Calculated properties

r2SCAN+rVV10 predicts that the cerium niobium antimonide CeNb$_2$Sb$_4$ (C2/m) has a volume of the unit cell (14 atoms) of 342.9 Å³.

r²SCAN gives Ba$_2$Cl$_4$K$_2$S (Cmc2$_1$) a volume of the unit cell (Z = 4) of 1211 Å³.

PET-OMAD-S (machine-learned potential) predicts that C$_4$Si$_3$Ti (R3m) has a volume of the unit cell (hexagonal axes) of 263.6 Å³ and a number of formula units Z of 3.

rigid-ion Morse (force field) predicts that ilmenite-type zinc metasilicate has a volume of the unit cell (hexagonal axes, Z = 6) of 272.1 Å³.

PET-OMat-S (machine-learned potential) gives the cadmium cobalt oxide CdCo$_2$O$_3$ (C2/m) (remark: doubtful) a volume of the unit cell (12 atoms) of 132.8 Å³ and a volume per atom of 11.07 Å³.

r²SCAN predicts that YTa3Al8 (R3m) has a volume of the unit cell (hexagonal axes, 36 atoms) of 598.7 Å³.

HSE06 gives lithium aluminum oxide (Aem2) a volume of the unit cell (Z = 8) of 327.0 Å³ and a volume per atom of 10.22 Å³.

r2SCAN+rVV10 gives the cesium potassium gold antimonide CsK$_2$Au$_3$Sb$_2$ (R$\bar{3}$m) a volume of the unit cell (hexagonal axes, 24 atoms) of 745.9 Å³.

PET-OMat-S (machine-learned potential) gives SbTeZn (Pmn2$_1$) a volume of the unit cell (6 atoms) of 164.3 Å³.

PBEsol predicts that intermetallic VAl (Cmmm) has a volume of the unit cell of 55.36 Å³ and a number of formula units Z of 2.

PBE gives intermetallic TaMo$_3$ (Fm$\bar{3}$m) a volume of the unit cell (Z = 4) of 260.7 Å³ and a volume per atom of 16.30 Å³.

HSE06 predicts that Na$_2$O$_6$SeSi (R3) has a volume of the unit cell (hexagonal axes, Z = 3) of 316.1 Å³ and a volume per atom of 10.54 Å³.

HISS+SOC gives the lanthanum cobalt bismuth antimonide La$_4$CoBiSb (Amm2) a volume of the unit cell of 422.7 Å³, a number of formula units Z of 2 and a volume per atom of 30.19 Å³.

PBEsol predicts that intermetallic PdNiIn$_2$ (P3m1) has a volume of the unit cell (Z = 1) of 71.32 Å³.

HSE12s gives Ga3AlAsSb3 (P3m1) a volume of the unit cell of 219.9 Å³, a number of formula units Z of 1 and a volume per atom of 27.48 Å³.

BEEF-vdW gives intermetallic Ta$_8$Ru$_3$Zn (P4/mmm) a volume of the unit cell of 202.3 Å³ and a number of atoms in the cell of 12.